Computed values

Formula & Symmetry & Functional & Remark & Result \\
\hline
ThCuGeP & P4/nmm & r2SCAN & - & unit cell volume (8 atoms) 153.7 Å³ \\
W2CO & P3m1 & PET-OMAD-S (machine-learned potential) & - & conventional cell volume (Z = 1) 47.32 Å³ \\
NiCuSn$_2$ & P6$_3$/mmc & r2SCAN & - & volume of the unit cell (Z = 4) 288.2 Å³ \\
YRu$_2$GeSi & Fmm2 & AM05 & - & conventional cell volume (20 atoms) 336.7 Å³; volume per atom 16.83 Å³ \\
Ru$_2$GeSi & P4/mmm & PET-OMat-S (machine-learned potential) & - & unit cell volume 53.18 Å³; number of formula units Z 1 \\
LuNi2B2Ge & I4/mmm & MACE-MPA-0 (machine-learned potential) & doubtful: it relaxed to a cell whose proportions differ from the given one's by over 8% & volume of the conventional unit cell (12 atoms) 157.8 Å³ \\
VSnS$_2$Se$_2$ & Pm & PBE+D3(BJ) & - & unit cell volume 127.9 Å³; number of formula units Z 1 \\
Zr$_2$PbC MAX phase & - & r2SCAN & - & volume of the unit cell (8 atoms) 149.4 Å³; volume per atom 18.68 Å³ \\
WIr$_2$Co & Amm2 & HSE06 & doubtful & unit cell volume (Z = 4) 220.4 Å³; volume per atom 13.77 Å³ \\
Na$_3$Tl$_2$ & R$\bar{3}$m & r2SCAN & - & unit cell volume (hexagonal axes) 403.5 Å³; number of formula units Z 3 \\
Ta$_3$C$_2$As$_2$ & P$\bar{3}$m1 & r2SCAN & - & cell volume V 101.6 Å³; number of formula units Z 1; volume per atom 14.51 Å³ \\
Cs3Sb2I9 & P-3m1 & PBE & - & unit cell volume (14 atoms) 691.8 Å³ \\
Cs3CoF6 & Fm-3m & PBE & not the ground state & cell volume (40 atoms) 880.6 Å³ \\
InGaTe$_2$ & R3m & r2SCAN & - & unit cell volume (hexagonal axes, 12 atoms) 415.8 Å³; volume per atom 34.65 Å³ \\
Mg$_3$Cu$_3$Ge & R$\bar{3}$m & PBEsol & - & unit cell volume (hexagonal axes, 21 atoms) 342.4 Å³; volume per atom 16.31 Å³ \\
K$_2$Li$_2$TeSe & Pmc2$_1$ & PET-OMAD-S (machine-learned potential) & - & unit-cell volume 307.4 Å³; number of atoms in the cell 12 \\
Rb$_3$YCl$_6$ & P4$_2$/m & r2SCAN+rVV10 & - & cell volume (20 atoms) 601.6 Å³; volume per atom 30.08 Å³ \\
VPd$_3$ & Pm$\bar{3}$m & HISS & not the ground state; doubtful & unit cell volume (4 atoms) 61.75 Å³ \\
K$_3$RbMgAs$_2$ & R3m & r2SCAN & - & unit cell volume (hexagonal axes) 842.1 Å³; number of atoms in the cell 21; volume per atom 40.10 Å³ \\
Sr$_2$MnAs$_2$ & Cmcm & PBE & - & volume of the unit cell (Z = 4) 513.6 Å³ \\
Ta$_2$Co$_2$Ag & P4/mbm & PBEsol & - & unit cell volume 143.5 Å³; number of atoms in the cell 10; volume per atom 14.35 Å³ \\
Ru2CuAl6 & C2/c & PBEsol & - & unit cell volume (Z = 4) 588.1 Å³ \\
ScAlP$_2$ & P3m1 & PBEsol & - & unit cell volume (4 atoms) 91.75 Å³; volume per atom 22.94 Å³ \\
PbGe$_4$C$_5$ & R3m & PBEsol & - & volume of the unit cell (hexagonal axes) 391.5 Å³; number of atoms in the cell 30 \\